C14H10N2NiO4S4 (No. 2) by r2SCAN+rVV10 => gap slope with pressure 29.0 meV/GPa, calculated gap slope with log volume -0.48 eV, calculated least direct gap slope with log volume -0.36 eV, hydrostatic bulk modulus 16.5 GPa
ordered Ba0.5Ca0.5AuAg (No. 164) by LDA => formation energy -0.47 eV/atom
Rb2CrF5 (No. 123) by r2SCAN+rVV10 => largest spin moment on one atom 2.518 μB
AgTeF6 (No. 225), neutral vacancy on the fluorine sublattice (VF), 32-atom cell by PBEsol => density of states within about 0.4 eV of the Fermi level 0.156 states/eV per atom
LuRu2Si2 (No. 139), double counting: fixed, kelvin: 600 by PBEsol+DMFT at 600 K with a fixed double counting, paramagnetic => paramagnet's gap by DMFT 0.0 eV, mass enhancement by DMFT 1.10, electronic heat capacity coefficient γ by DMFT, per formula unit 5.6 mJ/(mol K²), paramagnet's largest lasting local moment along one axis by DMFT 0.00 μB, largest instantaneous local moment along one axis by DMFT 1.41 μB
Au8In2Bi (P-1), +0.8% biaxial strain in the (100) plane by MACE-MPA-0 (machine-learned potential) (remark: doubtful) => volume 20.9 Å³/atom
Ta3Ni7 (No. 2) by r²SCAN => formation energy -0.31 eV/atom
C9H16O (No. 144) by r2SCAN+rVV10 => hole mass (in the ab plane) 16 m_e, hole mass (along c) 28 m_e
C8H11BF4N6O2 (No. 2) by r2SCAN+rVV10 => mean Bader charge (C) 0.91 e, mean Bader charge (H) 0.39 e, mean Bader charge (B) 2.52 e, mean Bader charge (O) -1.27 e, mean Bader charge (N) -1.34 e, mean Bader charge (F) -0.86 e
ordered LiInTe0.5Se1.5 (No. 5) by r2SCAN+rVV10 shifted to the HSE06 gap => refractive index at 589 nm (along c) 2.61, refractive index at 589 nm (along b) 2.63, refractive index at 589 nm (perpendicular to the bc plane) 2.64
PtGeO (No. 29) by HSE06 => lattice constant a 5.490 Å, lattice constant b 5.534 Å, lattice constant c 5.451 Å, density 11.38 g/cm³, mean distance to the nearest neighbour 1.965 Å, mean distance from Ge to its nearest neighbour 1.828 Å
lithium aluminum nitride (No. 206), aluminum-on-nitrogen antisite (AlN), site 24d at 0.22 0 0.25 by HSE06 (remark: further charges may be stable) => transition level above valence band (+4/+3) 2.20 eV, transition level below conduction band (+4/+3) 1.95 eV, transition level above valence band (+3/0) 2.63 eV, transition level below conduction band (+3/0) 1.52 eV, transition level above valence band (0/-1) 3.32 eV, transition level below conduction band (0/-1) 0.83 eV
VPt5Ni6 (No. 71), neutral vacancy on the platinum sublattice (v_Pt) (site 3 of 3), 36-atom cell by PBEsol => density of states within about 0.4 eV of the Fermi level 1.404 states/eV per atom
Ag2GeSbTe4 (No. 10) by r2SCAN+rVV10 => bulk modulus 62 GPa
ScGe(010) [Cmcm]/KGa3(112) [I-4m2] interface by r2SCAN+rVV10 with HSE06 band edges (remark: this method failed a lab check: a barrier's change between two metals on one substrate) => electron barrier 0.41 eV, hole barrier 0.11 eV
boron nitride (No. 187), -3% uniaxial strain along [1-100] by r2SCAN+rVV10 => lattice constant a 2.449 Å, density 2.397 g/cm³, mean distance to the nearest neighbour 1.413 Å, shortest distance from B to its first shell of neighbours 1.413 Å, longest distance from B to its first shell of neighbours 1.435 Å, mean transverse strain 0.306 %; vs measured: unstrained BN (phase not stated): density 2.3 g/cm³ (pyrolytic); unstrained BN (α, hexagonal, P-6m2): a = 2.504, c = 6.661 Å
ordered Mg1.875Zn0.125GaPN4 (No. 1), (11-1) surface by r²SCAN => surface energy 1.56 J/m2
C10H2CuF12O4 (No. 2), at 3 GPa by PBEsol+DMFT => largest lasting moment of a d shell in the paramagnet 0.830 μB, largest instantaneous moment of a d shell 0.931 μB
ordered Mg0.25Cd0.25Zn0.5Te (No. 38) by r²SCAN => formation energy -0.67 eV/atom
akimotoite (MgSiO3) (R-3) by r²SCAN => shear modulus 134 GPa, Young's modulus 332 GPa, Poisson ratio 0.24, density 3.80 g/cm³, hydrostatic bulk modulus 210 GPa, universal anisotropy index 0.55; vs measured: shear modulus 132 GPa (ilmenite structure, 298 K, isotropic average), Poisson's ratio 0.24 (akimotoite), density 3.81 g/cm³ (ilmenite, from X-ray cell), bulk modulus 210 GPa (ilmenite); MgSiO3 (phase not stated): Young's modulus 90 GPa (ceramic)
MgCrSi (No. 129) by time-dependent r2SCAN => main peak of electron energy loss by TDDFT 16.5 eV
cesium tetrabromoaluminate (No. 62), (100) surface, outermost layer Br, subsurface Cs, from the bulk band edges by r2SCAN+rVV10 => surface electron affinity 1.68 eV
LaRuIn4 (No. 51) by r²SCAN => colour CIELAB (L*) 78, colour CIELAB (a*) 2, colour CIELAB (b*) 2, colour CIELAB (C*) 3
Ni2Al2Si (No. 164) by r²SCAN => mean interband ε2 from 800 to 2500 nm 12